Computed values

1. La2In2I in P63/mmc: DFT (PBE) ρ 6.42 g/cm^3, energy above the convex hull of competing phases 58 meV/atom, crystal binding energy relative to isolated atoms 3.63 eV/atom, DOS(EF) 0.59 per eV per atom
2. SrPb3S4 in Pm-3m: r2SCAN+rVV10 ρ 6.57 g/cm^3, energy above the convex hull of competing phases -3 meV/atom, crystal binding energy relative to isolated atoms 4.08 eV/atom
3. Rb2Ni3O4 in Fddd: r2SCAN+rVV10 ρ 5.02 g/cm^3, energy above the convex hull of competing phases 22 meV/atom, crystal binding energy relative to isolated atoms 4.36 eV/atom
4. AuO in I41/a: r2SCAN+rVV10 ρ 11.51 g/cm^3, crystal binding energy relative to isolated atoms 3.34 eV/atom
5. LiClO3 in P1: DFT (r2SCAN) ρ 2.25 g/cm^3, energy above the convex hull of competing phases 159 meV/atom, crystal binding energy relative to isolated atoms 2.97 eV/atom; vs observed: LiClO3 (phase not stated): density 2.631 g/cm³ (293 K)
6. NiMnO2(OH)2 in Pm: r2SCAN+U+rVV10 ρ 4.39 g/cm^3, energy above the convex hull of competing phases 37 meV/atom
7. KTaO2Cl2 in P4/mmm: DFT (r2SCAN) ρ 4.31 g/cm^3, energy above the convex hull of competing phases 67 meV/atom, crystal binding energy relative to isolated atoms 5.32 eV/atom
8. HfZrS4 in P-3m1, 4 + 4 superlattice: PBE+D3(BJ) ρ 5.085 g/cm^3, mean nearest-neighbour (NN) spacing 2.546 Å, a-axis length 3.617 Å, cell length c 45.87 Å, mean Zr–neighbor distance (6 nearest neighbors) 2.553 Å, mean Hf–neighbor distance (6 nearest neighbors) 2.540 Å
9. Ta2O3BrCl3 in C2/m: r2SCAN+D4 ρ 4.78 g/cm^3, energy above the convex hull of competing phases 11 meV/atom
10. TlBiS2 in R-3m: r2SCAN+rVV10 ρ 7.41 g/cm^3, energy above the convex hull of competing phases -21 meV/atom, crystal binding energy relative to isolated atoms 3.26 eV/atom
11. U3Pt3Ga8 in Immm: DFT (PBEsol) ρ 12.49 g/cm^3, DOS(EF) 1.79 per eV per atom
12. CsTlBr4 in I41/a: r2SCAN+rVV10 ρ 4.48 g/cm^3, energy above the convex hull of competing phases 35 meV/atom, crystal binding energy relative to isolated atoms 2.60 eV/atom
13. RaMn3O6 in Cmcm: DFT (r2SCAN) ρ 5.68 g/cm^3, energy above the convex hull of competing phases 35 meV/atom, crystal binding energy relative to isolated atoms 5.11 eV/atom
14. Li2ZnGeO4 in I-42m, no spin: r2SCAN+U ρ 4.21 g/cm^3
15. pyrite-type RhS2: DFT (PBEsol) ρ 6.106 g/cm^3, mean nearest-neighbour (NN) spacing 2.297 Å, a-axis length 5.664 Å, mean bond length between the Rh site and its 6 nearest neighbours 2.366 Å; vs observed: a = 5.585 Å (pyrite type)
16. Ti2TlC in P63/mmc: DFT (r2SCAN) ρ 8.49 g/cm^3, crystal binding energy relative to isolated atoms 5.45 eV/atom, DOS(EF) 0.283 per eV per atom; vs observed: density 8.63 g/cm³ (theoretical density from lattice parameters)
17. V3GeC in Cmcm: DFT (r2SCAN) ρ 6.63 g/cm^3, energy above the convex hull of competing phases -3 meV/atom, crystal binding energy relative to isolated atoms 5.64 eV/atom, DOS(EF) 0.55 per eV per atom
18. GaSe in Fm-3m: DFT (PBE) ρ 5.81 g/cm^3, energy above the convex hull of competing phases 225 meV/atom, crystal binding energy relative to isolated atoms 2.99 eV/atom, DOS(EF) 0.43 per eV per atom; vs observed: GaSe (hexagonal): density 5.03 g/cm³ (300 K)
19. CaTiN2 in P4/nmm: DFT (r2SCAN) ρ 3.58 g/cm^3, crystal binding energy relative to isolated atoms 5.73 eV/atom
20. Na2PdAs2 in Cmcm: DFT (r2SCAN) ρ 4.40 g/cm^3, crystal binding energy relative to isolated atoms 2.93 eV/atom
21. monoclinic Rb2KYF6: DFT (r2SCAN) ρ 3.47 g/cm^3, energy above the convex hull of competing phases 5 meV/atom, crystal binding energy relative to isolated atoms 4.75 eV/atom
22. Li2NiMoO4 in P2/c: r2SCAN+U ρ 5.13 g/cm^3
23. Ba2SrY4O9 in R3c: BEEF-vdW ρ 5.22 g/cm^3
24. MgPtI6 in P-31m: optB86b-vdW ρ 5.60 g/cm^3, energy above the convex hull of competing phases 30 meV/atom